DFT results

formula, space group, functional, result
InSn, P4/mmm, MACE-MPA-0 (machine-learned potential), volume of the unit cell 54.74 Å³; number of atoms in the cell 2
SnRh₂Y, I4/mmm, r2SCAN+D3(BJ), volume of the unit cell 141.7 Å³; number of formula units Z 2
ZnCdSb2Te4Cl2, C2/m, hybrid DFT (HSE06), volume of the unit cell 621.3 Å³; number of formula units Z 2
Sr₂SbBr, R3̄m, DFT-PBEsol, "volume of the unit cell (hexagonal axes, 12 atoms) 425.6 Å³"
Na2PdC2, P-3m1, DFT (r2SCAN), volume of the unit cell (Z = 1) 89.55 Å³
SnGeSi₄, Imm2, DFT-PBEsol, volume of the unit cell (12 atoms) 271.9 Å³
Y2Ni2Ge, Immm, DFT-PBEsol, volume of the unit cell (Z = 2) 176.8 Å³
FeBaCsO₃, Cmce, PBE+U, volume of the unit cell 958.1 Å³; number of formula units Z 8
Mg5HgO6, Amm2, PET-MAD-S 1.6+D3(BJ) (machine-learned potential), volume of the unit cell (24 atoms) 286.8 Å³
NiMo, P4/nmm, DFT (r2SCAN), volume of the unit cell 52.51 Å³; number of formula units Z 2
GaAg₃Sr, I4mm, DFT (r2SCAN), volume of the unit cell (10 atoms) 226.9 Å³
VRuO₅, Cmcm, r2SCAN+U, volume of the unit cell 427.8 Å³; number of formula units Z 4
Mn2Co3Ni3, P-4m2, MACE-MPA-0 (machine-learned potential), volume of the unit cell 91.23 Å³; number of atoms in the cell 8
ordered Ta₁.₅Nb₁.₅Ir, Pmm2, DFT-PBEsol, volume of the unit cell (8 atoms) 133.7 Å³
AlIn₃Cu₄O₈, C2/m, DFT-PBEsol, volume of the unit cell 408.0 Å³; number of formula units Z 2
CaRhSn, P4/nmm, hybrid DFT (HSE06), volume of the unit cell (Z = 2) 139.2 Å³; volume per atom 23.20 Å³
AlGaPSb, P222₁, MACE-MPA-0 (machine-learned potential), volume of the unit cell 199.1 Å³; number of formula units Z 2
NiSr₂P, Amm2, DFT-PBEsol, volume of the unit cell 195.6 Å³; number of formula units Z 2
ZrScN₂, R3̄m, hybrid DFT (HSE06), volume of the unit cell (hexagonal axes) 138.8 Å³; number of formula units Z 3; volume per atom 11.57 Å³
vacancy-ordered double perovskite HfRb₂Cl₆, Fm3̄m, DFT-PBE, volume of the unit cell 1140 Å³; number of formula units Z 4
NaAuGe, Imm2, DFT (r2SCAN), volume of the unit cell (Z = 4) 241.7 Å³; volume per atom 20.14 Å³
Ga₂In₅P₃Sb₄, R3m, PET-MAD-S 1.6 (machine-learned potential), "volume of the unit cell (hexagonal axes, 42 atoms) 1232 Å³"
MoCr3Si4, R3, DFT-PBEsol, "volume of the unit cell (hexagonal axes, 24 atoms) 298.3 Å³"
ordered AlP₀.₂₅As₀.₅Sb₀.₂₅, P3m1, SevenNet-0 (machine-learned potential), volume of the unit cell (8 atoms) 194.1 Å³
NbBi₂O₄Cl₃, P2₁/m, r2SCAN+rVV10, volume of the unit cell 372.2 Å³; number of atoms in the cell 20
Be₈GeSi₂As₂Se₇, Pmn2₁, DFT (r2SCAN), volume of the unit cell (Z = 2) 721.2 Å³; volume per atom 18.03 Å³
MoRu5, P-6m2, DFT (LDA), volume of the unit cell 80.91 Å³; number of formula units Z 1
NbBi₂KO₆, P3̄, hybrid DFT (HSE06), volume of the unit cell 207.1 Å³; number of atoms in the cell 10
MoB₂, P6₃/mmc, PET-MAD-S 1.6 (machine-learned potential), volume of the unit cell 109.7 Å³; number of atoms in the cell 12; volume per atom 9.143 Å³
CuCo2Al3, I4/mmm, DFT (LDA), volume of the unit cell (24 atoms) 275.1 Å³
BaAlPbH, P3m1, r2SCAN+rVV10, volume of the unit cell 99.16 Å³; number of formula units Z 1
Nb₂LaBaO₆, P4/mmm, hybrid DFT (HSE06), volume of the unit cell (10 atoms) 133.7 Å³; volume per atom 13.37 Å³